At the r2SCAN + spin-orbit coupling level, tetragonal intermetallic Ti4WCo3 [P4/mmm, tetragonal] shows a m_orb(W) for M ∥ c of 0.003 μ_B and a μ_orb of W (spins ∥ [110]) of 0.013 μ_B.

According to r2SCAN + spin-orbit coupling, WMnRh6 [P4/mmm] has a m_orb(W) for M ∥ c of 0.000 μ_B and a W orbital moment for magnetization along the a axis of -0.007 μ_B.

According to r2SCAN + spin-orbit coupling, cubic silver cobalt chromium selenide AgCoCr4Se8 [F-43m, cubic] has an Ag orbital moment for magnetization along the a axis of 0.005 μ_B, a Co orbital moment for magnetization along the a axis of 0.113 μ_B and a Cr orbital moment for magnetization along the a axis of -0.008 μ_B.

At the r2SCAN + spin-orbit coupling level, Ni6RuPt [P4/mmm] shows a m_orb(Pt) for M ∥ c of 0.127 μ_B and a Pt orbital moment for magnetization along the a axis of 0.127 μ_B.

At the r2SCAN + spin-orbit coupling level, rhombohedral Sr6ScCr(BO3)6 [R-3, rhombohedral] shows a m_orb(Cr) for M ∥ c of -0.025 μ_B and a Cr orbital moment for magnetization along the a axis of -0.025 μ_B.

According to r2SCAN + spin-orbit coupling, hexagonal intermetallic VNi6Cu [P-6m2, hexagonal] has a μ_orb of V (spins ∥ [120]) of -0.006 μ_B.

At the r2SCAN + spin-orbit coupling level, orthorhombic zirconium iron nitride Zr3FeN [Cmcm, orthorhombic] shows a m_orb(Fe) for M ∥ c of 0.043 μ_B and an orbital magnetic moment of iron with spins along the b axis of 0.046 μ_B.

At the r2SCAN + spin-orbit coupling level, rhombohedral intermetallic FePt2Au [R-3m, rhombohedral] shows a m_orb(Fe) for M ∥ c of 0.074 μ_B.